Simulation summary

* forsterite (Mg2SiO4): LDA aggregate shear modulus 83.5 GPa, Young's modulus (isotropic average) 208 GPa, isotropic Poisson ratio ν 0.246, elastic modulus C11 209 GPa, elastic modulus C12 77.5 GPa, elastic modulus C13 76.1 GPa; vs lab value: shear modulus 81.6 GPa (300 K), Young's modulus 201 GPa (orthorhombic, 293 K, polycrystal average from single-crystal data), Poisson's ratio 0.24 (forsterite)
* YScIrPd (F-43m): r²SCAN unscreened Drude plasma energy 5.62 eV, lowest plasmon excitation energy 12.10 eV, localised surface plasmon Q factor (−ε1/ε2) for 633 nm light 0.60, solar energy absorption of an opaque layer 41 %, visible light transmittance of a 10 nm film 40 %, mean ε2 over 800–2500 nm (interband only, no Drude term) 25